Simulation summary

Task: estimate the DFT-r2SCAN result for Zn2SrSi2 (P4/nmm, tetragonal).
Answer: Fermi-level density of states 0.20 per eV per atom

Task: estimate the DFT-r2SCAN result for AuAgY (I4mm, tetragonal).
Answer: Fermi-level density of states 0.36 per eV per atom

Task: estimate the DFT-r2SCAN result for GaRu2Y3 (P4/mmm, tetragonal).
Answer: Fermi-level density of states 0.52 per eV per atom

Task: estimate the r2SCAN+rVV10 result for SnIrCa (P4/nmm, tetragonal).
Answer: Fermi-level density of states 0.46 per eV per atom

Task: estimate the DFT-r2SCAN result for AlTiSi (Cmcm, orthorhombic).
Answer: Fermi-level density of states 0.37 per eV per atom

Task: estimate the DFT-r2SCAN result for Ba2AgAuZn (P21/m).
Answer: Fermi-level density of states 0.56 per eV per atom

Q: What does DFT-r2SCAN give for IrCo2Hf3 (P4/mmm, tetragonal)?
A: The Fermi-level density of states is 0.52 per eV per atom.

Task: estimate the DFT-r2SCAN result for V3HfB4 (Pmm2, orthorhombic).
Answer: Fermi-level density of states 0.29 per eV per atom